Computed values

When Ta$_4$RhFe$_3$ (P4/mmm, no. 123) (under +0.75% shear between [100] and [001]) is calculated with DFT-HSE06 (remark: doubtful), the E(ε) − E(0) is -2.470 meV per atom and the shear stress τ is -1.407 GPa.
When GeSi$_8$C (R3m, no. 160) ((10$\bar{1}$0) in-plane biaxial strain of +0.5%) is calculated with GFN1-xTB (tight binding), the E(ε) − E(0) is 0.201 meV per atom and the mean in-plane stress σ$_∥$ (positive = tensile) is 0.620 GPa.
When FePt$_4$Ni$_4$ (I4/mmm, no. 139) (ε_[100] = -0.8%, uniaxial) is calculated with EAM (force field), the E(ε) − E(0) is 0.422 meV per atom and the uniaxial stress (tension positive) is -1.419 GPa.
When CsKIn2F6 (R3) (+1.6% biaxial strain in the (10-10) plane) is calculated with DFT-r2SCAN, the E(ε) − E(0) is 0.816 meV per atom and the mean in-plane stress σ$_∥$ (positive = tensile) is 0.611 GPa.
We ran N12 on Cd2Hg2ZnSe5 (I-4m2) (-2% uniaxial strain along [001]) and found that its E(ε) − E(0) is 1.063 meV per atom and its uniaxial stress (tension positive) is -0.549 GPa.
When InAl3As2Sb2 (R3m) (+1.5% biaxial strain in the (0001) plane) is calculated with PET-OMAD-S (machine-learned potential), the E(ε) − E(0) is 4.341 meV per atom and the mean in-plane stress σ$_∥$ (positive = tensile) is 1.683 GPa.
When Tl3AsS3 (R3m) (-0.8% biaxial strain in the (0001) plane) is calculated with DFT-PBEsol, the E(ε) − E(0) is 0.396 meV per atom and the mean in-plane stress σ$_∥$ (positive = tensile) is -0.286 GPa.
When Mg$_2$Al$_2$Te$_4$Se (P$\bar{3}$m1, no. 164) (ε_[1$\bar{1}$00] = -0.5%, uniaxial) is calculated with PET-OMAD-S+D3(BJ) (machine-learned potential), the E(ε) − E(0) is 0.124 meV per atom and the uniaxial stress (tension positive) is -0.289 GPa.
We ran r2SCAN+D3(BJ) on HfSn$_2$Se$_6$ (R$\bar{3}$, no. 148) (uniaxial ε_[11$\bar{2}$0] = +3.6%, ε$_⊥$ = 0) and found that its E(ε) − E(0) is 10.24 meV per atom and its uniaxial stress (tension positive) is 3.339 GPa.
When Fr$_5$CuO$_2$Po (P4/mmm, no. 123) (ε_[110] = +1.5%, uniaxial) is calculated with DFT-PBEsol, the E(ε) − E(0) is 0.491 meV per atom and the uniaxial stress (tension positive) is 0.275 GPa.
We ran r2SCAN+rVV10 on Pb$_2$SeTe (P4/nmm, no. 129) ((001) in-plane biaxial strain of +0.8%) and found that its E(ε) − E(0) is 1.690 meV per atom and its mean in-plane stress σ$_∥$ (positive = tensile) is 1.044 GPa.
We ran r2SCAN+rVV10 on Ga$_4$NP$_2$As (I$\bar{4}$2m, no. 121) (under +5.4% shear between [110] and [001]) and found that its E(ε) − E(0) is 13.65 meV per atom and its shear stress τ is 4.503 GPa.